Crystal & Space group & Functional & Remark & Calculated offset of the absorption onset above the band gap [eV] & Photon energy hν at the 10 per micron onset of direct absorption [eV] & α_dir(589 nm) [per μm] & η_max of an ideal 0.5 μm thick solar cell (direct transitions only) [%] \\
\hline
monoclinic Ra2AlAmO5 & P2_1 & r2SCAN shifted to the HSE06 gap & - & 0.00 & 2.60 & 0.00 & 8.1 \\
tetragonal Ag2Bi2O2SeS & P4mm & r2SCAN shifted to the HSE06 gap & - & 0.35 & 2.39 & 4.4 & 21.6 \\
trigonal CsKSn2Bi2 & P3m1 & r2SCAN shifted to the HSE06 gap+SOC & - & 0.11 & 1.20 & 39 & 0.5 \\
monoclinic Li2BaGeTe3S & Cm & r2SCAN+rVV10 shifted to the HSE06 gap & - & 1.04 & 2.95 & 0.68 & 11.7 \\
triclinic MgGa2Te2Se2 & P1 & r2SCAN+rVV10 shifted to the HSE06 gap & - & 0.11 & 2.95 & 0.00 & 10.6 \\
tetragonal KRaBiTeO6 & P4/nmm & r2SCAN shifted to the HSE06 gap+SOC & - & 1.24 & 3.73 & 0.00 & 0.7 \\
Sr2BiH & P4/nmm & r2SCAN shifted to the HSE06 gap+SOC & - & 0.43 & 2.14 & 8.8 & 17.7 \\
monoclinic K2Pb2Te2Se & C2/m & r2SCAN+rVV10 shifted to the HSE06 gap & - & 0.26 & 1.97 & 23 & 25.2 \\
rhombohedral SrBi2SnS6 & R3 & r2SCAN+rVV10 shifted to the HSE06 gap & - & 0.42 & 2.31 & 0.00 & 15.0 \\
PaSeCl2 & P21/m & r2SCAN+rVV10 shifted to the HSE06 gap & - & 0.05 & 4.59 & 0.00 & 8.4 \\
monoclinic Ba3Co2RuO9 & Cm & r2SCAN+U shifted to the HSE06 gap & - & 0.07 & 2.86 & 0.00 & 8.6 \\
rhombohedral ordered Ba0.5Ca0.5Te & R3m & r2SCAN+rVV10 shifted to the HSE06 gap & - & 0.55 & 3.14 & 0.00 & 5.1 \\
rhombohedral Ba3V2Se8 & R-3m & r2SCAN+rVV10 shifted to the HSE06 gap & - & 0.24 & 1.89 & 14 & 23.1 \\
monoclinic Y2AgP2O & C2/m & r2SCAN shifted to the HSE06 gap & - & 0.09 & 1.91 & 20 & 6.9 \\
triclinic GeAsP & P1 & r2SCAN+rVV10 shifted to the HSE06 gap & - & 0.34 & 1.98 & 13 & 21.4 \\
monoclinic Rb3TaF7 & Cm & r2SCAN shifted to the HSE06 gap & - & 1.08 & 8.57 & 0.026 & 6.4 \\
tetragonal Cs2AgHCl6 & P4_2/mnm & r2SCAN+rVV10 shifted to the HSE06 gap & - & 0.23 & 2.30 & 0.30 & 17.7 \\
monoclinic KTl3Br6 & P2_1/c & r2SCAN+rVV10 shifted to the HSE06 gap & - & 0.08 & 2.45 & 0.00 & 15.7 \\
monoclinic Ag2SnF8 & C2/m & r2SCAN shifted to the HSE06 gap & - & 0.12 & 2.78 & 0.00 & 8.1 \\
monoclinic CsHgNiCl6 & C2 & r2SCAN+U+rVV10 shifted to the HSE06 gap & - & 0.07 & 0.91 & 7.3 & 22.9 \\
NaAgMoBr6 & P-31c & r2SCAN+U+rVV10 shifted to the HSE06 gap & - & 0.26 & 1.58 & 6.8 & 24.2 \\
trigonal TiVI6 & P-31m & r2SCAN+U+rVV10 shifted to the HSE06 gap & - & 0.08 & 1.42 & 11 & 30.7 \\
monoclinic Rb3HoSc2Te6 & C2/m & r2SCAN+rVV10 shifted to the HSE06 gap & 4f levels left out & 0.71 & 2.53 & 0.00 & 9.2 \\
MoP4O12 & C2/c & r2SCAN+U shifted to the HSE06 gap & - & 0.37 & 3.07 & 0.00 & 8.9 \\